Compound & Symmetry & Theory & Result \\
\hline
Hf$_{2}$Co$_{2}$Cu & Immm & DFT-r2SCAN & unit cell volume (Z = 2) 150.4 Å³; volume per atom 15.04 Å³ \\
D022 NbAl$_{3}$ & I4/mmm & DFT-PBE & unit cell volume 128.2 Å³; number of atoms in the cell 8; volume per atom 16.02 Å³ \\
MnMo(BO$_{3}$)$_{2}$ & R$\bar{3}$ & r²SCAN+U & unit cell volume (hexagonal axes) 299.1 Å³; number of atoms in the cell 30 \\
Cu$_{3}$Ni$_{4}$Ge$_{2}$ & P$\bar{3}$m1 & MACE-MPA-0 (machine-learned potential) & unit cell volume 106.5 Å³; number of formula units Z 1 \\
W & Pm$\bar{3}$n & GFN1-xTB (tight binding) & unit cell volume 141.7 Å³; number of atoms in the cell 8; volume per atom 17.71 Å³ \\
Cd$_{3}$SSe$_{2}$ & Imm2 & PET-MAD-S 1.6+D3(BJ) (machine-learned potential) & unit cell volume (12 atoms) 325.9 Å³ \\
Ba$_{5}$Mg & P4/mmm & DFT-HSE06 & unit cell volume 358.3 Å³; number of formula units Z 1 \\
Ti5Mn2Co21 & P-3m1 & DFT-PBE & unit cell volume (Z = 1) 316.7 Å³ \\
NdScSb & I4/mmm & DFT-HSE06 & unit cell volume 328.6 Å³; number of formula units Z 4; volume per atom 27.39 Å³ \\
cubic perovskite RbMgF$_{3}$ & Pm$\bar{3}$m & r²SCAN+rVV10 & unit cell volume 65.90 Å³; number of atoms in the cell 5 \\
MgHf$_{2}$Ni$_{9}$ & P4/mmm & PET-OMat-S (machine-learned potential) & unit cell volume (12 atoms) 150.7 Å³ \\
KCs2F3 & I4/mmm & DFT-PBEsol & unit cell volume (Z = 2) 370.4 Å³ \\